Simulation summary

When Zr6MnTe2 (space group P-62m) is calculated with r²SCAN, the net moment is 2.31 μB per formula unit.

When TaFeNi2 (space group P4/mmm) is calculated with DFT-LDA, the total magnetic moment per formula unit is 0.46 μB.

We ran r²SCAN on La2MnCo3As4 (space group P-4m2) and found that its magnetic moment is 1.76 μB/formula unit.

We ran HSE06+D3 on HgZnSe2 (space group Pna21) and found that its total magnetic moment per formula unit is 0.00 μB.